{"formula": "Ag3AsO3", "sg": "R3c", "case": "+1.5% biaxial strain in the (0001) plane, other dimensions held", "xc": "DFT-HSE06", "theoretical band-gap energy [eV]": 2.90}
{"formula": "KYGeSe₃", "sg": "P2₁/m", "xc": "r²SCAN+rVV10 shifted to the HSE06 gap", "theoretical energy difference ΔE (absorption onset minus band gap) [eV]": 0.15, "E_onset (direct absorption, α = 10/μm) [eV]": 2.22, "direct contribution to the absorption coefficient at 589 nm [per μm]": 3.3, "theoretical maximum power conversion efficiency of a 0.5 μm thick solar cell from direct absorption [%]": 26.1}
{"formula": "Sr3P3N7", "sg": "P2/c", "xc": "DFT-r2SCAN", "constant-volume specific heat (Cv, 298 K) [J/g·K]": 0.468}
{"formula": "HoIrF7", "sg": "P21", "xc": "DFT-r2SCAN", "remark": "4f levels left out", "E_hull [meV/atom]": 0.0, "ρ [g/cm^3]": 6.45, "total magnetic moment μ_tot excluding 4f electrons [μB per formula unit]": 1, "DFT+SOC formation energy [eV per atom]": -2.949}
{"formula": "Y₂CoF₈", "sg": "C2/m", "xc": "r²SCAN+U", "Weiss constant θ [K]": -1.4}
{"formula": "monoclinic hafnia", "case": "hafnium vacancy defect", "xc": "DFT-r2SCAN", "remark": "the host may rearrange around v_Hf(-1)", "metastable ε(-/2-) − Ev [eV]": 1.30}
{"formula": "InGa₃As₃Bi", "sg": "Cm", "xc": "r²SCAN-L", "density of electronic states g(E) within roughly 0.4 eV on either side of the Fermi level [states/eV per atom]": 0.159}
{"formula": "LaFeP", "sg": "P4/nmm", "xc": "r²SCAN+rVV10", "3p orbital population per P atom (occupied states)": 3.6, "occupied P 3p band center relative to the Fermi level [eV]": -4.28}
{"formula": "Nb3VTe6", "sg": "P6322", "xc": "r²SCAN+rVV10", "elastic tensor component C11 [GPa]": 136, "elastic tensor component C12 [GPa]": 37.7, "elastic tensor component C13 [GPa]": 39.6, "elastic tensor component C33 [GPa]": 97.1, "elastic tensor component C44 [GPa]": 58.8}
{"formula": "ordered Mg₀.₅Zn₀.₅Y", "sg": "Fm3̄m", "xc": "DFT-HSE06", "theoretical band-gap energy [eV]": 0.00}
{"formula": "WP₄O₁₂", "sg": "C2/m", "xc": "DFT-HSE06", "theoretical direct gap Eg^dir [eV]": 2.16}
{"formula": "tistarite (titanium(III) oxide)", "case": "(0001) surface", "xc": "DFT-r2SCAN", "work function φ [eV]": 3.37, "lab value": "Ti2O3 (R-3c): work function = 3.9 eV (single crystal, (10-12) face, UHV cleaved)"}
{"formula": "C₁₀H₁₈AuClCuN₄O₄", "sg": "C222₁", "xc": "r²SCAN+rVV10", "average Bader volume of Cl [Å3]": 5.4}
{"formula": "Y₂PdPtAl₄", "sg": "Amm2", "xc": "DFT-r2SCAN", "E_f [eV per atom]": -0.96}
{"formula": "Ba₂Ga₂Al", "sg": "C2/m", "xc": "DFT-r2SCAN", "ħω_p [eV]": 1.79, "Fermi velocity vF (rms) [×10⁵ m/s]": 2.89, "figure of merit ρ0λ [×10⁻¹⁶ Ω m²]": 47.4, "minimum unscreened plasma frequency [eV]": 1.58, "maximum plasma frequency [eV]": 2.11, "ρλ product along the best axis [×10⁻¹⁶ Ω m²]": 37.5}
{"formula": "β-Sr₂GeN₂", "case": "negative charge carriers (e⁻)", "xc": "HSE06 + spin-orbit coupling", "maximum power factor per unit relaxation time (PF/τ) at 300 K [×10¹⁰ W/(m K² s)]": 6.8, "maximum power factor per unit relaxation time (PF/τ) at 600 K [×10¹⁰ W/(m K² s)]": 15, "maximum power factor per unit relaxation time (PF/τ) at 900 K [×10¹⁰ W/(m K² s)]": 24}
{"formula": "Sr₄BiAsO", "sg": "I4mm", "xc": "r²SCAN+rVV10", "magnetic moment [μ_B/atom]": 0.00}
{"formula": "Hf3MoMn8", "sg": "P1", "xc": "DFT-r2SCAN", "average Bader charge of Hf [e]": 1.27, "average Bader charge of Mo [e]": -0.28, "average Bader charge of Mn [e]": -0.44}
{"formula": "Zr₅Ir₆Zn", "sg": "Immm", "xc": "DFT-r2SCAN", "DOS(EF) (with SOC) [per eV per atom]": 0.57, "spin-orbit-corrected cohesive energy E_coh [eV per atom]": 6.46}
{"formula": "MgPd₅Te", "sg": "P4/mmm", "xc": "DFT-r2SCAN", "average interband ε₂ between 800 and 2500 nm": 46}
{"formula": "MgHfAu₄", "sg": "C2/m", "xc": "DFT-r2SCAN", "remark": "metallic, and in good metals electrons carry most of the heat", "K/G": 2.86, "compressional wave velocity [km/s]": 3.59, "S-wave velocity VS [km/s]": 1.75, "average sound velocity [km/s]": 1.97, "characteristic Debye temperature Θ [K]": 224, "minimum lattice thermal conductivity [W/(m·K)]": 0.58}
{"formula": "HfMnCu4", "sg": "F-43m", "xc": "DFT-r2SCAN", "5d-projected local density of states at the Fermi level per eV per hafnium atom": 1.13, "3d-projected local density of states at the Fermi level per eV per manganese atom": 0.58, "3d-projected local density of states at the Fermi level per eV per copper atom": 0.17}
{"formula": "In₂GaAlP₄", "sg": "Pm", "case": "uniaxial [010] strain of -1%", "xc": "SCAN+rVV10", "theoretical band-gap energy [eV]": 1.31, "lab value": "unstrained Al0.25Ga0.25In0.5P (alloy, F-43m): band gap = 2.25 eV (disordered alloy, at direct-indirect crossover composition)"}
{"formula": "AgHg2GaS4", "sg": "I-42m", "xc": "DD-RSH-CAM with spin-orbit coupling", "theoretical lowest direct band-to-band transition energy minus band gap in DD-RSH-CAM [eV]": 0.00}